Computed values

In3Pt4PdBa2 (#115) by r2SCAN meta-GGA => real part of the dielectric function at 633 nm -4.1, imaginary part of the dielectric constant at a wavelength of 633 nm 13
ZnCuTi (#189) by r2SCAN meta-GGA => real part of the dielectric function at 633 nm -4.2, imaginary part of the dielectric constant at a wavelength of 633 nm 24
LaPt3Sn (P4mm) by r2SCAN meta-GGA => real part of the dielectric function at 633 nm -1.5, imaginary part of the dielectric constant at a wavelength of 633 nm 25
Ga4Cu5Ca2 (#69) by r2SCAN meta-GGA => real part of the dielectric function at 633 nm -8.0, imaginary part of the dielectric constant at a wavelength of 633 nm 16
Zn3Ru (#139) by r2SCAN meta-GGA => real part of the dielectric function at 633 nm 2.1, imaginary part of the dielectric constant at a wavelength of 633 nm 17
GaPd (#198) by r2SCAN meta-GGA => real part of the dielectric function at 633 nm 5.9, imaginary part of the dielectric constant at a wavelength of 633 nm 27
Hf3Ir7Si4 (C2/m) by r2SCAN meta-GGA => real part of the dielectric function at 633 nm 9.2, imaginary part of the dielectric constant at a wavelength of 633 nm 20
HfPdGa (P-62c) by r2SCAN meta-GGA => real part of the dielectric function at 633 nm 5.1, imaginary part of the dielectric constant at a wavelength of 633 nm 26
Sn2CuBa (#63) by r2SCAN meta-GGA => real part of the dielectric function at 633 nm 9.2, imaginary part of the dielectric constant at a wavelength of 633 nm 21
BaSrRh2In4 (Amm2) by r2SCAN meta-GGA => real part of the dielectric function at 633 nm -1.6, imaginary part of the dielectric constant at a wavelength of 633 nm 13
Al2MnTi (#123) by r2SCAN meta-GGA => real part of the dielectric function at 633 nm -0.96, imaginary part of the dielectric constant at a wavelength of 633 nm 16
ScLa4Te5 (#139) by r2SCAN+rVV10 => real part of the dielectric function at 633 nm 1.4, imaginary part of the dielectric constant at a wavelength of 633 nm 3.3
ZnBa2 (#139) by r2SCAN+rVV10 => real part of the dielectric function at 633 nm -6.6, imaginary part of the dielectric constant at a wavelength of 633 nm 9.6
NaYCu2P2 (P-3m1) by r2SCAN meta-GGA => real part of the dielectric function at 633 nm 16, imaginary part of the dielectric constant at a wavelength of 633 nm 15
Hf4Ga3Al (Pmm2) by r2SCAN meta-GGA => real part of the dielectric function at 633 nm -0.35, imaginary part of the dielectric constant at a wavelength of 633 nm 14
Al3Hf2Si2 (#12) by r2SCAN meta-GGA => real part of the dielectric function at 633 nm 2.7, imaginary part of the dielectric constant at a wavelength of 633 nm 24